Simulation summary

r2SCAN shifted to the HSE06 gap run on Rb2NpF7 in C2/c, #15 finished: refractive index (589 nm, 11° from c) = 1.58, refractive index at 589 nm for light polarized along b = 1.62, refractive index n at 24° from [100] (λ = 589 nm) = 1.64
r2SCAN shifted to the HSE06 gap run on PbCu3V2O8Cl2 in Ibam finished: refractive index for 589 nm light polarised parallel to the a-axis = 2.21, refractive index at 589 nm for light polarized along b = 2.25, RI at 589 nm (along c) = 2.30; vs experimental value: refractive index 2.35 (leningradite, single crystal, at 589 nm, greatest principal value)
r2SCAN+U shifted to the HSE06 gap run on FeW(PO4)2 in P21/m, #11 finished: refractive index n at 36° from [100] (λ = 589 nm) = 1.84, refractive index (589 nm, 39° from c) = 1.87, refractive index at 589 nm for light polarized along b = 1.88
r2SCAN+rVV10 shifted to the HSE06 gap run on Ba5PtAs2O in Cmc21, #36 finished: refractive index for 589 nm light polarised parallel to the a-axis = 3.63, refractive index at 589 nm for light polarized along b = 3.48, RI at 589 nm (along c) = 3.38
r2SCAN+U shifted to the HSE06 gap run on K2Cr(CO3)(PO4) in P21/m, #11 finished: refractive index at 589 nm for light polarized along b = 1.58, 589 nm index of refraction with vibration direction approximately normal to (100) = 1.61, refractive index (589 nm, 5° from c) = 1.68
r2SCAN+rVV10 shifted to the HSE06 gap run on Cs2BaCl4 in Pbam, #55 finished: refractive index for 589 nm light polarised parallel to the a-axis = 1.62, refractive index at 589 nm for light polarized along b = 1.62, RI at 589 nm (along c) = 1.63
r2SCAN+rVV10 shifted to the HSE06 gap run on FrCaPS4 in P21/m, #11 finished: refractive index (589 nm, 48° from c) = 2.11, refractive index at 589 nm for light polarized along b = 2.13, refractive index n at 28° from [100] (λ = 589 nm) = 2.16
r2SCAN shifted to the HSE06 gap + SOC run on CaBiTaO5 in Pbca, #61 finished: refractive index for 589 nm light polarised parallel to the a-axis = 2.19, refractive index at 589 nm for light polarized along b = 2.19, RI at 589 nm (along c) = 2.15
r2SCAN+rVV10 shifted to the HSE06 gap run on Ag2PtBr6 in R-3, #148 finished: RI at 589 nm (polarization ⊥ c) = 3.14, RI at 589 nm (along c) = 2.96
r2SCAN+U shifted to the HSE06 gap run on PbFePuO6 in P-31c, #163 finished: RI at 589 nm (polarization ⊥ c) = 3.08, RI at 589 nm (along c) = 2.95
r2SCAN+rVV10 shifted to the HSE06 gap run on InSbSe3 in Pnma, #62 finished: refractive index for 589 nm light polarised parallel to the a-axis = 3.86, refractive index at 589 nm for light polarized along b = 4.38, RI at 589 nm (along c) = 4.16
r2SCAN+rVV10 shifted to the HSE06 gap run on NaAu2PSe4 in I222, #23 finished: refractive index for 589 nm light polarised parallel to the a-axis = 3.11, refractive index at 589 nm for light polarized along b = 2.71, RI at 589 nm (along c) = 2.94
r2SCAN+U shifted to the HSE06 gap run on CaLa2Fe3O9 in Pnma finished: refractive index for 589 nm light polarised parallel to the a-axis = 2.93, refractive index at 589 nm for light polarized along b = 2.17, RI at 589 nm (along c) = 1.63
r2SCAN+rVV10 shifted to the HSE06 gap run on C2H2BrN3 in Pbca, #61 finished: refractive index for 589 nm light polarised parallel to the a-axis = 1.64, refractive index at 589 nm for light polarized along b = 1.86, RI at 589 nm (along c) = 1.78
r2SCAN+U shifted to the HSE06 gap run on NaIn2UBr6 in R3, #146 finished: RI at 589 nm (polarization ⊥ c) = 2.04, RI at 589 nm (along c) = 2.02
r2SCAN+rVV10 shifted to the HSE06 gap run on Ba6PN2F3 in C2/m finished: refractive index at 589 nm approximately along c* = 2.58, refractive index at 589 nm for light polarized along b = 2.78, refractive index n at 6° from [100] (λ = 589 nm) = 2.84
r2SCAN shifted to the HSE06 gap run on V3AsO9 in Cc, #9 finished: refractive index (589 nm, 49° from c) = 1.99, refractive index at 589 nm for light polarized along b = 2.01, refractive index n at 15° from [100] (λ = 589 nm) = 2.04
r2SCAN shifted to the HSE06 gap run on K3TcO5 in P3121, #152 finished: RI at 589 nm (polarization ⊥ c) = 2.05, RI at 589 nm (along c) = 2.02
r2SCAN shifted to the HSE06 gap run on AcVO4 in I41/amd, #141 finished: RI at 589 nm (polarization ⊥ c) = 1.94, RI at 589 nm (along c) = 2.11
r2SCAN shifted to the HSE06 gap run on Sr2SiO4 in Fddd, #70 finished: refractive index for 589 nm light polarised parallel to the a-axis = 1.70, refractive index at 589 nm for light polarized along b = 1.70, RI at 589 nm (along c) = 1.69; vs experimental value: Sr2SiO4 (monoclinic, P21/c): refractive index 1.758 (at 589 nm, greatest principal value)
r2SCAN+rVV10 shifted to the HSE06 gap run on RbNaTe in P4/nmm, #129 finished: RI at 589 nm (polarization ⊥ c) = 2.15, RI at 589 nm (along c) = 2.18
r2SCAN shifted to the HSE06 gap run on Sr4Th3ZrN8 in R-3m finished: RI at 589 nm (polarization ⊥ c) = 2.94, RI at 589 nm (along c) = 2.92
r2SCAN shifted to the HSE06 gap run on NaGdHgF6 in P3, #143 finished: RI at 589 nm (polarization ⊥ c) = 1.64, RI at 589 nm (along c) = 1.65
r2SCAN shifted to the HSE06 gap run on Li3Sc3HfS8 in R-3m, #166 finished: RI at 589 nm (polarization ⊥ c) = 2.79, RI at 589 nm (along c) = 2.50